Formula; Symmetry; Functional; Result
rhombohedral MgLa4Ag2Zn; R-3m; DFT-PBEsol; V/N 27 Å³/atom
triclinic C2H8N4O6Zn; P-1; r2SCAN+rVV10; "mean Zn Bader volume 8.9 Å^3; mean C Bader volume 5.8 Å^3; mean O Bader volume 17.6 Å^3; mean N Bader volume 12.4 Å^3; mean H Bader volume 1.8 Å^3"
monoclinic LaPt3Si2; C2/m; DFT-r2SCAN; C46 3.0 GPa
monoclinic CrSnO4; C2/m; r2SCAN+U; V/N 11 Å³/atom